Calculated properties

## delta1-MoN
PBE results
unit-cell volume: 20.39 Å³
number of formula units Z: 1

## GaAl5As4Sb2 [Cm]
PBEsol results
unit cell volume (Z = 2): 598.9 Å³

## Pt3TeSe5 [P3m1]
PBE+D3(BJ) results
unit cell volume: 183.4 Å³
number of atoms in the cell: 9

## Tl2SrPb2Se4 [C2/m]
SevenNet-l3i5 (machine-learned potential) results
remark: doubtful: it relaxed to a cell whose proportions differ from the given one's by over 8%
volume of the unit cell (Z = 2): 616.3 Å³
volume per atom: 34.24 Å³

## Al5P3As2 [R3m]
PET-OMat-S (machine-learned potential) results
cell volume (hexagonal axes, 30 atoms): 657.2 Å³

## PrRh3B2 [P6/mmm]
PBEsol results
cell volume: 77.94 Å³
number of atoms in the cell: 6

## LaAgAuSi2 [F222]
PBEsol results
conventional cell volume: 380.3 Å³
number of atoms in the cell: 20
volume per atom: 19.01 Å³

## Y5Bi3S [P6_3/mcm]
r²SCAN+rVV10 results
unit-cell volume (18 atoms): 472.3 Å³
volume per atom: 26.24 Å³

## Ca3AsBr3 [Pm-3m]
r²SCAN+rVV10 results
unit cell volume: 204.2 Å³
number of formula units Z: 1

## 1T-VSe2 [P-3m1]
HSE06+D3(BJ) results
cell volume V: 56.93 Å³
number of formula units Z: 1

## zircon-type TmVO4
PBE results
volume of the conventional unit cell (24 atoms): 322.0 Å³
volume per atom: 13.42 Å³

## Co5Pd [P4/mmm]
EAM (force field) results
unit cell volume (6 atoms): 71.31 Å³

## K2Cr2NF5 [P4/mmm]
r²SCAN+U results
cell volume (10 atoms): 126.1 Å³

## In2SbGaAlAs5 [Cm]
HSE06 results
cell volume: 535.7 Å³
number of formula units Z: 2
volume per atom: 26.79 Å³

## ZnMoN2 [P63mc]
r²SCAN results
unit cell volume (8 atoms): 83.97 Å³

## Cs3CdGaS4 [P2_12_12_1]
HSE06 results
cell volume (36 atoms): 1263 Å³